DFT results

r2SCAN meta-GGA run on wurtzite zinc oxide finished: length of lattice vector a = 3.235 Å, unit-cell parameter c = 5.211 Å, ρ = 5.721 g/cm³, average nearest-neighbour interatomic distance = 1.970 Å, avg. distance from Zn to its 4 NNs = 1.972 Å; vs measured: a = 3.25, c = 5.21 Å, density = 5.6 g/cm³ (zincite)
r2SCAN+rVV10 run on NdTeCl in P4/nmm finished: average on-site IFC (Nd) = 99 N/m, average on-site IFC (Te) = 85 N/m, average on-site IFC (Cl) = 83 N/m
r2SCAN meta-GGA run on NiAgCu₁₂Ge₂ in Imm2, (001) plane strained biaxially by -2.4% finished: maximum first-shell Cu–neighbour separation r_max = 2.715 Å, lattice strain Δd/d_0 of the (001) planes = 2.705 %
PBEsol with the coupling to phonons run on LaRhGa4Ge2 in P4/mmm finished: linear specific heat coefficient = 9.40 mJ/(mol K²)
r2SCAN + spin-orbit coupling run on Y₄Al₄O₁₁ in P1, hole carriers finished: 300 K Seebeck coefficient when doped to 1e+18 carriers per cubic centimeter = 575 μV/K, 300 K Seebeck coefficient when doped to 1e+19 carriers per cubic centimeter = 377 μV/K, 300 K Seebeck coefficient when doped to 1e+20 carriers per cubic centimeter = 182 μV/K, 300 K Seebeck coefficient when doped to 1e+21 carriers per cubic centimeter = 33 μV/K
r2SCAN+rVV10 run on Fm-3m Ir₂P(111) deposited on P6₃mc ZnO(0001)A (remark: this method failed a lab check: work of separation) finished: work of separation = 1.85 J/m^2
r2SCAN+rVV10 run on HfZr₄Se₁₀ in P-3m1 finished: softest optical mode frequency at q = 0 (negative if unstable) = 13.65 cm⁻¹
r2SCAN with HSE06 band edges run on RuGa2 in Fddd, Si on Ga's site, in the growth that favours it most finished: ΔE_f(q = +1) with the Fermi energy at the VBM = 0.20 eV, ΔE_f(q = 0) with the Fermi energy at the VBM = 0.77 eV
r2SCAN+rVV10 run on C₂₂H₄₄N₂O₄ in P-1 finished: average Bader volume of C = 7.8 Å^3, average Bader volume of H = 6.4 Å^3, average Bader volume of O = 15.8 Å^3, average Bader volume of N = 13.5 Å^3
r2SCAN + spin-orbit coupling run on Cs₃CdH₅ in I4/mcm, hole carriers finished: 600 K Seebeck coefficient when doped to 1e+18 carriers per cubic centimeter = 571 μV/K, 600 K Seebeck coefficient when doped to 1e+19 carriers per cubic centimeter = 374 μV/K, 600 K Seebeck coefficient when doped to 1e+20 carriers per cubic centimeter = 189 μV/K, 600 K Seebeck coefficient when doped to 1e+21 carriers per cubic centimeter = 60 μV/K
r2SCAN+rVV10 with HSE06 band edges run on Fm-3m PbTe(111)/P6₃/mmc MoSe₂(0001) interface finished: VBO (PbTe − MoSe₂) = 0.806 eV
r2SCAN+D3(BJ) run on copper(I) vanadate in P-3m1 (remark: doubtful) finished: m_h* (harmonic average over directions) = 3.021 m0
r2SCAN meta-GGA run on La₃Au₄Ga₄ in Immm finished: Im ε_inter at ħω = 3 eV = 8.5, Im ε_inter at ħω = 5 eV = 8.3
AM05 run on RbNa₂CuO₂ in I4/mmm finished: volume per atom = 17.2 Å^3/atom
PET-MAD-S 1.6 (machine-learned potential) run on TlRbK₂Cl₄ in P2/m (remark: without LO-TO splitting) finished: ω_max(Γ) = 149 cm⁻¹
r2SCAN meta-GGA run on HfTe in P-6m2 finished: worst-axis resistivity scaling figure of merit ρ_0 × λ = 217 ×10⁻¹⁶ Ω m²
r2SCAN meta-GGA run on Hf₅MnSb₂ in I4/mcm, (100) face finished: electron work function = 4.17 eV
r2SCAN+rVV10 run on vacancy-ordered double perovskite (NH₄)₂TeBr₆ finished: distance to the convex hull = 0.0 meV/atom, cohesive energy = 2.89 eV per atom, ρ = 3.55 g/cm³, ΔH_f (incl. SOC) = -0.549 eV per atom
HSE06 hybrid DFT run on NiCd4In7Sn4As16 in I-4 finished: calculated electronic band gap = 0.00 eV
HSE06+D3(BJ) run on AuS₂TaO₇ in Cmcm finished: onset of the high-absorption region (α ≥ 10/μm) = 4.738 eV, optical reflectance for 589 nm light = 11.50 %, refractive index at 589 nm = 2.026, extinction coefficient at 589 nm = 0.000, refractive index at 193 nm = 2.624, extinction coefficient at 193 nm = 0.914
r2SCAN meta-GGA run on sodium gallium hydride in P2₁/c finished: compression modulus = 32 GPa
r2SCAN meta-GGA run on La2Pd3CuGe4 in P-4m2 finished: free-carrier plasma energy without interband screening = 4.82 eV, smallest principal value of unscreened ħω_p = 3.66 eV, lowest plasmon energy = 13.33 eV, −ε′/ε″ (633 nm) = 0.18, solar absorptance of an opaque sample = 41 %, visible light transmittance of a 10 nm film = 36 %
HSE06 hybrid DFT run on Sc5NSe4 in I4/m finished: calculated electronic band gap = 0.00 eV
r2SCAN meta-GGA run on CuGeON in Pmc2₁ finished: C44 = 100 GPa, C55 = 20.3 GPa, C66 = 41.7 GPa